{"formula": "ordered Sn0.5Si0.5O2", "sg": "I4_1md", "xc": "DFT (PBEsol)", "remark": "doubtful: the cell and its end members may not have kept one structure", "formation energy referenced to the P42/mnm phases of SnO2 and SiO2 [meV atom⁻¹]": 129.2}